Calculated properties

La2IrSn2 in C2/m
functional: DFT-r2SCAN
formation energy relative to the convex hull: 50 meV per atom
cohesive energy per atom: 5.15 eV per atom
DOS(EF): 0.45 per eV per atom
band-structure Sommerfeld coefficient γ_band: 5.25 mJ/(mol K²)
crystallographic density Dx: 8.27 g cm⁻³
formation energy with SOC: -0.843 eV per atom

delafossite RhPdO2, -1% uniaxial strain along [11-20]
functional: PBEsol+DMFT
electronic heat capacity coefficient: 1.848 mJ/(mol K²)

RhCu3Ga3 in P63/m
functional: DFT-r2SCAN
formation energy relative to the convex hull: 67 meV per atom
cohesive energy per atom: 3.91 eV per atom
DOS(EF): 0.36 per eV per atom
band-structure Sommerfeld coefficient γ_band: 5.95 mJ/(mol K²)
crystallographic density Dx: 9.10 g cm⁻³

Ni2VSe4 in C2/m
functional: DFT-r2SCAN
formation energy relative to the convex hull: 41 meV per atom
cohesive energy per atom: 3.99 eV per atom
DOS(EF): 0.35 per eV per atom
band-structure Sommerfeld coefficient γ_band: 5.74 mJ/(mol K²)
crystallographic density Dx: 6.39 g cm⁻³

FeSc2Si2 in Immm
functional: PBEsol+DMFT
electronic heat capacity coefficient: 10.030 mJ/(mol K²)

GdOsB2 in Pnma
functional: DFT-r2SCAN
formation energy relative to the convex hull: 0.0 meV per atom
cohesive energy per atom: 6.68 eV per atom
DOS(EF): 0.40 per eV per atom
band-structure Sommerfeld coefficient γ_band: 3.76 mJ/(mol K²)
crystallographic density Dx: 12.13 g cm⁻³
formation energy with SOC: -0.555 eV per atom

Zr2MnPd in P4/mmm
functional: DFT-r2SCAN
formation energy relative to the convex hull: 64 meV per atom
cohesive energy per atom: 5.03 eV per atom
DOS(EF): 0.60 per eV per atom
band-structure Sommerfeld coefficient γ_band: 5.64 mJ/(mol K²)
crystallographic density Dx: 7.66 g cm⁻³

Ca2Zn3Ge in Fmmm
functional: DFT-r2SCAN
formation energy relative to the convex hull: 32 meV per atom
cohesive energy per atom: 2.52 eV per atom
DOS(EF): 0.44 per eV per atom
band-structure Sommerfeld coefficient γ_band: 6.18 mJ/(mol K²)
crystallographic density Dx: 4.61 g cm⁻³